P42/mnm SnO2(110) on R-3 SbI3(10-11)
functional: r2SCAN+rVV10 with HSE06 band edges
VBO (SnO2 relative to SbI3): -2.16 eV
CBO (SnO2 relative to SbI3): -1.50 eV

P3121 BeF2(10-11) on Fm-3m Mg2Sn(110)
functional: r2SCAN+rVV10 with HSE06 band edges
VBO (BeF2 relative to Mg2Sn): -7.98 eV
CBO (BeF2 relative to Mg2Sn): 3.05 eV

P-3m1 Li2CeP2(10-11) on Pnnm In4Se3(100)
functional: r2SCAN+rVV10 with HSE06 band edges
VBO (Li2CeP2 relative to In4Se3): -0.415 eV
CBO (Li2CeP2 relative to In4Se3): 0.397 eV

tetragonal BaTiO3(110)/trigonal BaZnO2(01-12) heterostructure
functional: r2SCAN+rVV10 with HSE06 band edges
VBO (BaTiO3 relative to BaZnO2): -0.86 eV
CBO (BaTiO3 relative to BaZnO2): -1.56 eV

I-42d CdSnAs2(110) on Fm-3m BaS(100)
functional: r2SCAN+rVV10 with HSE06 band edges
VBO (CdSnAs2 relative to BaS): 1.58 eV
CBO (CdSnAs2 relative to BaS): -1.30 eV

cubic BeS(110)/cubic IrP3(110) heterostructure
functional: r2SCAN+rVV10 with HSE06 band edges
VBO (BeS relative to IrP3): -2.74 eV
CBO (BeS relative to IrP3): 0.64 eV

Fd-3m MgAl2O4(111) on R-3m Al4C3(0001)
functional: r2SCAN+rVV10 with HSE06 band edges
VBO (MgAl2O4 relative to Al4C3): -2.73 eV
CBO (MgAl2O4 relative to Al4C3): 2.40 eV

I41/amd TiO2(112) on Pnma Sb2Se3(100)
functional: r2SCAN+rVV10 with HSE06 band edges
VBO (TiO2 relative to Sb2Se3): -2.80 eV
CBO (TiO2 relative to Sb2Se3): -0.55 eV
experiment: the interface of TiO2 with Sb2Se3: conduction band offset 0.74 eV (Sb2Se3's edge is the higher, film, from valence band offset and separately derived band gaps, HAXPES Kraut method)

orthorhombic AlInN2(100) [wurtzite (11-20)]/orthorhombic SiS2(010) heterostructure
functional: r2SCAN+rVV10 with HSE06 band edges
VBO (AlInN2 relative to SiS2): 1.37 eV
CBO (AlInN2 relative to SiS2): 0.00993 eV

cubic GaSb(100)/cubic InP(100) heterostructure, fit 2
functional: r2SCAN+rVV10 with HSE06 band edges
VBO (GaSb relative to InP): 1.04 eV
CBO (GaSb relative to InP): 0.268 eV

cubic CuBr(110)/cubic SiGe(110) heterostructure, fit 2
functional: r2SCAN+rVV10
remark: this method missed its lab check
VBO (CuBr relative to SiGe): 0.26 eV
CBO (CuBr relative to SiGe): 0.45 eV

F-43m ZnTe(110) on P-4m2 AlInAs2(112) [zincblende (110)], fit 2
functional: r2SCAN+rVV10 with dielectric-dependent hybrid r2SCAN band edges
remark: not checked against measurements
VBO (ZnTe relative to AlInAs2): -0.04 eV
CBO (ZnTe relative to AlInAs2): 0.67 eV

orthorhombic BaMgF4(010)/tetragonal CuInSe2(110) heterostructure
functional: r2SCAN+rVV10 with HSE06 band edges
VBO (BaMgF4 relative to CuInSe2): -5.43 eV
CBO (BaMgF4 relative to CuInSe2): 3.29 eV

Pca21 ZrO2(210) on R-3m LiCoO2(0001)
functional: r2SCAN+rVV10 with HSE06 band edges
VBO (ZrO2 relative to LiCoO2): -0.08 eV
CBO (ZrO2 relative to LiCoO2): 1.17 eV
experiment: the interface of ZrO2 with LiCoO2: valence band offset 1.7 eV (in size, film, ZrO2 sputter-deposited on LiCoO2, XPS core levels)

cubic BaSe(100)/rhombohedral RbLuO2(10-11) heterostructure
functional: r2SCAN+rVV10 with HSE06 band edges
VBO (BaSe relative to RbLuO2): 1.39 eV
CBO (BaSe relative to RbLuO2): -1.11 eV

Pnma Sr2Si(001) on Fm-3m KH(100), fit 2
functional: r2SCAN+rVV10 with HSE06 band edges
VBO (Sr2Si relative to KH): 3.83 eV
CBO (Sr2Si relative to KH): 0.116 eV